Formula, Symmetry, Case, Functional, Result
IrYbSb, "Pnma, No. 62", -, r²SCAN, states at the Fermi level per eV per atom of its element (Yb 5d) 0.37; states at the Fermi level per eV per atom of its element (Yb 4f) 3.06; states at the Fermi level per eV per atom of its element (Ir 5d) 0.52; states at the Fermi level per eV per atom of its element (Sb 5s) 0.032; states at the Fermi level per eV per atom of its element (Sb 5p) 0.33
Ni₄MgCa, "F-43m, No. 216", "(110) facet, outermost layer a half-occupied layer of Ni, subsurface CaMgNi₂", r²SCAN, surface energy 1.52 J/m²
Heusler Fe2TiSn, Fm-3m, -, r²SCAN, nearest neighbours (Fe–Sn) 2.66 Å; nearest neighbours (Fe–Ti) 2.66 Å
IrInSr₂O₆, "P2₁/c, No. 14", "(001) facet, outermost layer Sr₂O₂, subsurface 2 O, from the bulk band edges", r²SCAN, surface ionization energy 2.94 eV